Computed values

Fr2CdZn3F12 (space group R-3m) was studied in r2SCAN meta-GGA, where its magnetic moment equals 2.00 μB/formula unit.
Within DFT (PBE), AlCuS4Zn2 (space group I-4) is found to have a magnetic moment of 0.00 μB/formula unit.